HSE06+D3 predicts that an atomically thin sheet of NiO2 (bilayer, one layer rotated by 180°, O directly above Ni) has a calculated band gap of 2.89 eV. r2SCAN gives Sn4GaZn3Sr2 (P-4m2, no. 115) a states at the Fermi level per eV per atom of its element (Sr 4d) of 0.15, a states at the Fermi level per eV per atom of its element (Zn 3d) of 0.007, a states at the Fermi level per eV per atom of its element (Ga 4s) of 0.14, a states at the Fermi level per eV per atom of its element (Ga 4p) of 0.17, a states at the Fermi level per eV per atom of its element (Sn 5s) of 0.048 and a states at the Fermi level per eV per atom of its element (Sn 5p) of 0.29. r2SCAN+D3(BJ) gives ReTiV2S8 (Pmm2, no. 25) a density of 4.660 g/cm³, a mean distance to the nearest neighbour of 2.357 Å, a lattice constant a of 3.173 Å, a lattice constant b of 12.05 Å, a lattice constant c of 5.522 Å and a mean distance from the Re site to its 6 nearest neighbours of 2.378 Å. r2SCAN gives MgZn2F6 (P42/mnm) a mean electron effective mass of 0.50 m_e. PBEsol predicts that Al2YInN4 (P3m1, no. 156) (-3% biaxial strain parallel to (0001)) has a calculated smallest direct gap of 1.235 eV. PBEsol gives Cu4YSi2 (I4/mmm, no. 139) (remark: without LO-TO splitting) a highest zone-center phonon frequency of 421 cm-1. PBEsol+D3 gives the (001) face of CdRb2F4 (I4/mmm, no. 139) (13.8 Å thick film) a surface ionization energy of 5.60 eV. r2SCAN predicts that the (110) face of MoLaO4F (C2/m, no. 12) (F-terminated, with O beneath, from the bulk band edges) has a surface electron affinity of 4.51 eV. r2SCAN+rVV10 predicts that RaSr2Te3 (P-3m1) has a volume of 40.2 Å³/atom. r2SCAN+rVV10 with HSE06 band edges predicts that BiSbTe3 (P2/m, no. 10) has a p type limit above valence band of -0.31 eV and a n type limit below conduction band of 0.11 eV. r2SCAN+rVV10 gives Al3Te3I (Pnma, no. 62) an electron density of states mass of 0.48 m_e, an effective density of conduction states at 300 K of 8.4e+18 per cm³, a distance to the next conduction band of 0.00 eV, a hole mass of 3.8 m_e, a hole density of states mass of 5.8 m_e and an effective density of valence states at 300 K of 3.5e+20 per cm³. r2SCAN predicts that CoAgSe2 (C2/m, no. 12) has an interband ε2 (0.5 eV) of 0.09, an interband ε2 (0.75 eV) of 0.31, an interband ε2 (1 eV) of 4.4, an interband ε2 (1.25 eV) of 9.7, an interband ε2 (1.5 eV) of 11 and an interband ε2 (2 eV) of 15. r2SCAN gives ZnAgZr2 (P4/mmm, no. 123) a reflectance (450 nm) of 53 %, a reflectance (550 nm) of 52 %, a reflectance (633 nm) of 55 % and a reflectance (650 nm) of 57 %. r2SCAN + SOC predicts that CuPd4Co (P4/mmm, no. 123) has a spin magnetisation of 0.41 T. r2SCAN gives AuPt4Pd2 (C2/m, no. 12) a plasma frequency of 4.80 eV, a rms Fermi velocity of 2.99 ×10⁵ m/s, a resistivity times mean free path of 8.11 ×10⁻¹⁶ Ω m², a lowest plasma frequency of 4.20 eV, a highest plasma frequency of 5.21 eV and a resistivity times mean free path along best axis of 7.22 ×10⁻¹⁶ Ω m². HSE06 predicts that ZrTe (P-6m2) (+2.4% biaxial strain in the (10-10) plane, other dimensions held) (remark: without LO-TO splitting) has a highest zone-center phonon frequency of 197 cm-1. HSE06 predicts that Ag3ZnF6 (P21/c) has a calculated band gap of 1.65 eV. r2SCAN gives Cu5Au7 (C2/m) an interband ε2 (3 eV) of 7.0 and an interband ε2 (5 eV) of 4.8. LDA predicts that C14H9I (Pnma) (at 6 GPa) (remark: doubtful) has a hole mass (harmonic mean over directions) of 1.522 m_e. r2SCAN predicts that SnAuMg2La (I4mm, no. 107) has an elastic constant (C11) of 106 GPa, an elastic constant (C12) of 34.6 GPa, an elastic constant (C13) of 49.0 GPa, an elastic constant (C33) of 97.1 GPa, an elastic constant (C44) of 26.6 GPa and an elastic constant (C66) of 39.6 GPa. r2SCAN+U and HSE06 gives SnTiMnO6 (P42nm, no. 102) (remark: signs depend on the cell's orientation) a piezoelectric strain coefficient (d15) of -1.3 pC/N, a piezoelectric strain coefficient (d31) of -0.2 pC/N and a piezoelectric strain coefficient (d33) of 0.1 pC/N. HSE06 + SOC gives CoAs2 (Pnnm, no. 58) a undoped carriers of each sign (300 K) of 8.9e+21 per cm³, a undoped carriers of each sign (600 K) of 8.9e+21 per cm³ and a undoped carriers of each sign (900 K) of 9e+21 per cm³. r2SCAN and r2SCAN+rVV10 predicts that HgMgTe2 (Pmn21, no. 31) has a largest Pockels coefficient of 13.0 pm/V, a largest n3r of 302 pm/V and a largest n3r over the permittivity along the field of 23.0 pm/V. r2SCAN predicts that PbTm3C (Pm-3m, no. 221) has a strongest Raman line efficiency of 0 ×10⁻⁹ per cm per sr and a total Raman efficiency of 0 ×10⁻⁹ per cm per sr.